Calculations on the barium strontium zirconium sulfide BaSrZrS₄ (P2₁/m, #11) with DFT-HSE06 yield a unit-cell volume (14 atoms) of 414.8 Å³.
Calculations on the Ir-Cd compound Ir₇Cd (Fm3̄m, #225) with SCAN yield a unit-cell volume of 452.9 Å³ and a number of atoms in the cell of 32.
With revPBE, we obtain for the yttrium scandium gallium nitride YSc₂GaN₄ (I4/mmm, #139) a unit-cell volume (Z = 2) of 196.3 Å³.
With vdW-DF-cx, we obtain for the V-Ru-Rh compound VRuRh₄ (P2/m, #10) a unit-cell volume of 81.10 Å³, a number of atoms in the cell of 6 and a volume per atom of 13.52 Å³.
Calculations on ScAlO3 (R3c) with DFT-PBE yield a unit-cell volume (hexagonal axes) of 302.0 Å³ and a number of formula units Z of 6.
With DFT-HSE06, we obtain for the Nb-Ag-Pd compound Nb₆AgPd₃ (Amm2, #38) a unit-cell volume of 337.7 Å³ and a number of atoms in the cell of 20.
With r²SCAN+rVV10, we obtain for the chromium gold selenide CrAuSe₄ (P2/m, #10) a unit-cell volume of 132.0 Å³, a number of formula units Z of 1 and a volume per atom of 22.01 Å³.
Calculations on H₃Cu₂O₃Br (R3̄m, #166) with DFT-PBEsol yield a unit-cell volume (hexagonal axes) of 585.0 Å³ and a number of formula units Z of 6.